We ran r2SCAN meta-GGA on PaAgSbN (space group P4/nmm) and found that its absorption of a small sphere in water (400 to 700 nm) is 15 μm²/μm³ and its absorption of a small sphere in water (700 to 1350 nm) is 3.0 μm²/μm³.
When Dy2Ni3Si5 (space group Ibam) is calculated with r2SCAN meta-GGA, the absorption of a small sphere in water (400 to 700 nm) is 13 μm²/μm³ and the absorption of a small sphere in water (700 to 1350 nm) is 5.8 μm²/μm³.
When ZrRu4Ga3 (space group R-3m) is calculated with r2SCAN meta-GGA, the absorption of a small sphere in water (400 to 700 nm) is 11 μm²/μm³ and the absorption of a small sphere in water (700 to 1350 nm) is 6.9 μm²/μm³.
We ran r2SCAN meta-GGA on YFe2P2 (space group I4/mmm) and found that its absorption of a small sphere in water (400 to 700 nm) is 17 μm²/μm³ and its absorption of a small sphere in water (700 to 1350 nm) is 5.8 μm²/μm³.
We ran r2SCAN meta-GGA on La2RhZn5 (space group Cmcm) and found that its absorption of a small sphere in water (400 to 700 nm) is 18 μm²/μm³ and its absorption of a small sphere in water (700 to 1350 nm) is 3.9 μm²/μm³.
We ran r2SCAN meta-GGA on HfCo4Ga (space group F-43m) and found that its absorption of a small sphere in water (400 to 700 nm) is 12 μm²/μm³ and its absorption of a small sphere in water (700 to 1350 nm) is 3.6 μm²/μm³.
When Mg2Ni2In3 (space group C2/m) is calculated with r2SCAN meta-GGA, the absorption of a small sphere in water (400 to 700 nm) is 14 μm²/μm³ and the absorption of a small sphere in water (700 to 1350 nm) is 4.9 μm²/μm³.
We ran r2SCAN meta-GGA on NiIrPt (space group P4/nmm) and found that its absorption of a small sphere in water (400 to 700 nm) is 11 μm²/μm³ and its absorption of a small sphere in water (700 to 1350 nm) is 2.0 μm²/μm³.
When TiRhGe (space group P-62m) is calculated with r2SCAN meta-GGA, the absorption of a small sphere in water (400 to 700 nm) is 11 μm²/μm³ and the absorption of a small sphere in water (700 to 1350 nm) is 4.2 μm²/μm³.
We ran r2SCAN meta-GGA on Mg2NbPt3 (space group P4/mmm) and found that its absorption of a small sphere in water (400 to 700 nm) is 16 μm²/μm³ and its absorption of a small sphere in water (700 to 1350 nm) is 3.5 μm²/μm³.
We ran r2SCAN meta-GGA on Ti2Ni2Ir2ZnAl (space group P-4m2) and found that its absorption of a small sphere in water (400 to 700 nm) is 11 μm²/μm³ and its absorption of a small sphere in water (700 to 1350 nm) is 4.4 μm²/μm³.
When Sr2PdAg3Zn4 (space group P-4m2) is calculated with r2SCAN meta-GGA, the absorption of a small sphere in water (400 to 700 nm) is 27 μm²/μm³ and the absorption of a small sphere in water (700 to 1350 nm) is 3.0 μm²/μm³.
When Sc6RuRh5 (space group Cmmm) is calculated with r2SCAN meta-GGA, the absorption of a small sphere in water (400 to 700 nm) is 21 μm²/μm³ and the absorption of a small sphere in water (700 to 1350 nm) is 5.0 μm²/μm³.
When HfZr2Pd5 (space group Pbam) is calculated with r2SCAN meta-GGA, the absorption of a small sphere in water (400 to 700 nm) is 16 μm²/μm³ and the absorption of a small sphere in water (700 to 1350 nm) is 5.7 μm²/μm³.
When Sc2Ni2Si3 (space group Cmcm) is calculated with r2SCAN meta-GGA, the absorption of a small sphere in water (400 to 700 nm) is 14 μm²/μm³ and the absorption of a small sphere in water (700 to 1350 nm) is 4.9 μm²/μm³.
When CoRuIr (space group Imm2) is calculated with r2SCAN meta-GGA, the absorption of a small sphere in water (400 to 700 nm) is 6.9 μm²/μm³ and the absorption of a small sphere in water (700 to 1350 nm) is 2.3 μm²/μm³.
We ran r2SCAN meta-GGA on Ti2Ni9Sn (space group P4/mmm) and found that its absorption of a small sphere in water (400 to 700 nm) is 10 μm²/μm³ and its absorption of a small sphere in water (700 to 1350 nm) is 2.2 μm²/μm³.
We ran r2SCAN meta-GGA on NbPd2Cu2 (space group C2/m) and found that its absorption of a small sphere in water (400 to 700 nm) is 10 μm²/μm³ and its absorption of a small sphere in water (700 to 1350 nm) is 3.5 μm²/μm³.
When Mg3NbPd12 (space group P4/mmm) is calculated with r2SCAN meta-GGA, the absorption of a small sphere in water (400 to 700 nm) is 14 μm²/μm³ and the absorption of a small sphere in water (700 to 1350 nm) is 4.3 μm²/μm³.
We ran r2SCAN meta-GGA on Ba2Au6SiBi (space group R-3m) and found that its absorption of a small sphere in water (400 to 700 nm) is 20 μm²/μm³ and its absorption of a small sphere in water (700 to 1350 nm) is 5.2 μm²/μm³.
When La2RuCu (space group Fm-3m) is calculated with r2SCAN meta-GGA, the absorption of a small sphere in water (400 to 700 nm) is 13 μm²/μm³ and the absorption of a small sphere in water (700 to 1350 nm) is 4.9 μm²/μm³.
We ran r2SCAN meta-GGA on C15 EuRh2 and found that its absorption of a small sphere in water (400 to 700 nm) is 16 μm²/μm³ and its absorption of a small sphere in water (700 to 1350 nm) is 3.6 μm²/μm³.
When Mg2NbPd9 (space group P4/mmm) is calculated with r2SCAN meta-GGA, the absorption of a small sphere in water (400 to 700 nm) is 12 μm²/μm³ and the absorption of a small sphere in water (700 to 1350 nm) is 3.6 μm²/μm³.
We ran r2SCAN meta-GGA on BaPd2Si (space group Pnma) and found that its absorption of a small sphere in water (400 to 700 nm) is 22 μm²/μm³ and its absorption of a small sphere in water (700 to 1350 nm) is 5.9 μm²/μm³.
When Sr2LaZn9 (space group R-3m) is calculated with r2SCAN meta-GGA, the absorption of a small sphere in water (400 to 700 nm) is 22 μm²/μm³ and the absorption of a small sphere in water (700 to 1350 nm) is 3.2 μm²/μm³.
We ran r2SCAN meta-GGA on Cu2InSnS4 (space group I-42m) and found that its absorption of a small sphere in water (400 to 700 nm) is 8.0 μm²/μm³ and its absorption of a small sphere in water (700 to 1350 nm) is 5.0 μm²/μm³.
When Ca2MgPt3Zn4 (space group P-4m2) is calculated with r2SCAN meta-GGA, the absorption of a small sphere in water (400 to 700 nm) is 24 μm²/μm³ and the absorption of a small sphere in water (700 to 1350 nm) is 4.7 μm²/μm³.
We ran r2SCAN meta-GGA on CuAg2Zn5 (space group I4/mmm) and found that its absorption of a small sphere in water (400 to 700 nm) is 14 μm²/μm³ and its absorption of a small sphere in water (700 to 1350 nm) is 2.8 μm²/μm³.
We ran r2SCAN meta-GGA on V5Ru2Ir (space group I4/mmm) and found that its absorption of a small sphere in water (400 to 700 nm) is 8.1 μm²/μm³ and its absorption of a small sphere in water (700 to 1350 nm) is 3.1 μm²/μm³.
We ran r2SCAN+rVV10 on Sn4As2P (space group I-42m) and found that its absorption of a small sphere in water (400 to 700 nm) is 12 μm²/μm³ and its absorption of a small sphere in water (700 to 1350 nm) is 4.0 μm²/μm³.
When Ba3Rh4Sn4 (space group I-43m) is calculated with r2SCAN meta-GGA, the absorption of a small sphere in water (400 to 700 nm) is 19 μm²/μm³ and the absorption of a small sphere in water (700 to 1350 nm) is 7.8 μm²/μm³.
When Bi5Cu4S10 (space group C2/m) is calculated with r2SCAN meta-GGA, the absorption of a small sphere in water (400 to 700 nm) is 6.8 μm²/μm³ and the absorption of a small sphere in water (700 to 1350 nm) is 1.1 μm²/μm³.